According to r²SCAN, Pd2Cu (Pnma) has a calculated band gap of 0.00 eV.
At the PET-OMat-S+D3(BJ) (machine-learned potential) level, an isolated sheet of ZrSnS₃Se (Pmn2₁, orthorhombic) (1 layer thick) shows a cleavage energy of 0.35 J m⁻².
At the r²SCAN level, zirconium titanium hydride (ZrTi₂H₄) (Fd3̄m, cubic) (remark: metallic, and in good metals electrons carry most of the heat) shows a B/G of 1.88, a longitudinal acoustic velocity of 7.08 km s⁻¹, a transverse wave speed cT of 3.95 km s⁻¹, a vm of 4.40 km s⁻¹, a T_Debye of 616 K and a minimum phonon thermal conductivity of 1.8 W/(m K).
At the r2SCAN+rVV10 level, TiAl(110) (P4/mmm) on a RbCl(100) (Fm3̄m) substrate shows a shortest distance across the interface of 2.67 Å and an interfacial dipole of 2.01 eV.